{"compound": "PaCr2Tl3S6", "space_group": "C2/m", "method": "r²SCAN", "modulus of the Cr atomic spin moment with SO coupling [μB]": 2.81, "modulus of the Pa atomic spin moment with SO coupling [μB]": 0.17}
{"compound": "Ni2PdPt3", "space_group": "P4/mmm", "method": "HSE06", "calculated band gap E_g [eV]": 0.0}